DFT results

Calculations on yttrium lead tin silicide (Y₄Pb₂SnSi) (Amm2, #38) with r2SCAN meta-GGA yield a density of 7.08 g/cm³, an energy above competing phases of 57 meV/atom and a states at Fermi level of 0.54 per eV per atom. In experiments on YScS3 (orthorhombic, Pna21), the density is 3.63 g/cm³ (single crystal, X-ray density). With r2SCAN meta-GGA, we obtain for yttrium scandium sulfide (YScS₃) (Pnma, #62) a density of 3.59 g/cm³, an energy above competing phases of 5 meV/atom and a cohesive energy of 5.70 eV/atom. With r2SCAN meta-GGA, we obtain for the Np-Cu-Al compound NpCu₄Al₈ (I4/mmm, #139) a density of 6.01 g/cm³, an energy above competing phases of -30 meV/atom, a cohesive energy of 4.07 eV/atom and a states at Fermi level of 0.23 per eV per atom. With r2SCAN meta-GGA, we obtain for Ca3La3Au8 (R3) a density of 10.19 g/cm³, an energy above competing phases of 7 meV/atom, a cohesive energy of 4.11 eV/atom and a states at Fermi level of 0.74 per eV per atom. Calculations on calcium zinc tungsten oxide (Ca₂ZnWO₆) (P2₁/c, #14) with r2SCAN meta-GGA yield a density of 6.07 g/cm³, an energy above competing phases of 11 meV/atom and a cohesive energy of 5.77 eV/atom. Calculations on ZrSiC2 (P3m1) with DFT (PBEsol) yield a density of 4.516 g/cm³, a mean distance to the nearest neighbour of 1.951 Å, a lattice constant a of 3.365 Å, a lattice constant c of 5.375 Å and a mean distance from the Zr site to its 4 nearest neighbours of 2.132 Å. Measurements on SrZrO3 (Pnma) find a density of 5.48 g/cm³. With r2SCAN meta-GGA, we obtain for orthorhombic SZO (Pnma, #62) a density of 5.43 g/cm³, an energy above competing phases of -38 meV/atom and a cohesive energy of 6.79 eV/atom. With r2SCAN+U, we obtain for titanium vanadium oxide (TiV₂O₄) (Fd-3m, #227) a density of 4.59 g/cm³ and an energy above competing phases of -3 meV/atom. With r2SCAN meta-GGA, we obtain for YPd2Al (Fm-3m) a density of 7.63 g/cm³, an energy above competing phases of 104 meV/atom, a cohesive energy of 4.84 eV/atom and a states at Fermi level of 0.48 per eV per atom. With r2SCAN meta-GGA, we obtain for sodium lutetium gold chloride (NaLuAu₂Cl₆) (P-1, #2) a density of 4.92 g/cm³, an energy above competing phases of 78 meV/atom and a cohesive energy of 3.50 eV/atom. Calculations on lithium cobalt oxide (LiCo₂O₄) (Imma, #74) with r2SCAN+U yield a density of 4.86 g/cm³. Calculations on MgIrH3 (P-3m1) with r2SCAN meta-GGA yield a density of 7.68 g/cm³, a cohesive energy of 3.29 eV/atom and a states at Fermi level of 0.267 per eV per atom. With r2SCAN meta-GGA, we obtain for sodium praseodymium technetium oxide (NaPrTc₂O₆) (R32, #155) a density of 6.38 g/cm³ and an energy above competing phases of -16 meV/atom. With r2SCAN+rVV10, we obtain for Li2ZnSiS4 (I-4) a density of 2.56 g/cm³, an energy above competing phases of -24 meV/atom and a cohesive energy of 3.93 eV/atom. Calculations on samarium platinum silicide (SmPt₂Si₂) (P4/nmm, #129) with r2SCAN meta-GGA yield a density of 11.33 g/cm³, an energy above competing phases of -85 meV/atom and a states at Fermi level of 0.45 per eV per atom. Calculations on Mo₂(SO₄)₃ (R-3, #148) with r2SCAN meta-GGA yield a density of 3.38 g/cm³ and a cohesive energy of 4.71 eV/atom. With r2SCAN+rVV10, we obtain for niobium selenide (Nb₉Se) (C2/m, #12) a density of 8.52 g/cm³, an energy above competing phases of 58 meV/atom, a cohesive energy of 6.50 eV/atom and a states at Fermi level of 1.00 per eV per atom. With r2SCAN+rVV10, we obtain for KHg(CN)2I (Cmcm) a density of 4.15 g/cm³, an energy above competing phases of 368 meV/atom and a cohesive energy of 4.15 eV/atom. Experimentally, Ni2NbSn (Fm-3m) has a density of 9.34 g/cm³ (AlCu2Mn type, powder, X-ray density). Calculations on Heusler Ni₂NbSn with r2SCAN meta-GGA yield a density of 9.40 g/cm³, a cohesive energy of 4.95 eV/atom and a states at Fermi level of 0.51 per eV per atom. When K2TiF6 (P-3m1) is measured, the density is 3.012 g/cm³ (relative density). Calculations on potassium fluorotitanate (P-3m1, #164) with r2SCAN+rVV10 yield a density of 3.17 g/cm³, an energy above competing phases of -83 meV/atom and a cohesive energy of 4.92 eV/atom. With r2SCAN meta-GGA, we obtain for the La-Ni-In compound LaNiIn₄ (Cmcm, #63) a density of 7.91 g/cm³, an energy above competing phases of -24 meV/atom, a cohesive energy of 3.52 eV/atom and a states at Fermi level of 0.37 per eV per atom. Calculations on PrNiAs2 (P21/m) with DFT (PBEsol) yield a density of 7.55 g/cm³ and a states at Fermi level of 0.87 per eV per atom. With r2SCAN+rVV10, we obtain for RbAuI3 (C2/m) a density of 5.54 g/cm³, an energy above competing phases of -10 meV/atom and a cohesive energy of 2.55 eV/atom. Calculations on Sr6PdCd2 (P-62m) with DFT (PBEsol) yield a density of 4.38 g/cm³ and a states at Fermi level of 0.84 per eV per atom. In the lab, BeSO4 (I-4) shows a density of 2.5 g/cm³ (tetragonal, 298 K). With DFT (PBE), we obtain for BeSO4 (I-4) a density of 2.36 g/cm³ and a cohesive energy of 5.03 eV/atom. With r2SCAN+U, we obtain for lithium iron vanadium oxide (LiFeV₂O₇) (C2, #5) a density of 3.45 g/cm³. Calculations on Cu2AlInO4 (P3m1) (1 + 1 superlattice) with DFT (PBE) yield a density of 5.706 g/cm³, a mean distance to the nearest neighbour of 1.971 Å, a lattice constant a of 3.314 Å, a lattice constant c of 10.19 Å, a mean distance from In to its 4 nearest neighbours of 2.370 Å and a mean distance from Al to its 4 nearest neighbours of 1.899 Å. With r2SCAN meta-GGA, we obtain for kieserite-type MgSeO₄·H₂O a density of 3.18 g/cm³, an energy above competing phases of -31 meV/atom and a cohesive energy of 3.99 eV/atom. Calculations on rhenium manganese silicide (ReMnSi) (P-62m, #189) with r2SCAN meta-GGA yield a density of 10.95 g/cm³, an energy above competing phases of 21 meV/atom, a cohesive energy of 5.43 eV/atom and a states at Fermi level of 0.46 per eV per atom. With r2SCAN+rVV10, we obtain for TlCaAgTe2 (I-4m2) a density of 6.21 g/cm³, an energy above competing phases of 179 meV/atom and a cohesive energy of 3.29 eV/atom. With r2SCAN meta-GGA, we obtain for the Sr-Rh-Ga compound SrRhGa (P4/nmm, #129) a density of 6.02 g/cm³, an energy above competing phases of -40 meV/atom, a cohesive energy of 4.06 eV/atom and a states at Fermi level of 0.21 per eV per atom. Measurements on Li2Ti2O5 (cubic) find a density of 3.5 g/cm³. Calculations on lithium dititanate (P2/m, #10) with DFT-LDA yield a density of 3.76 g/cm³.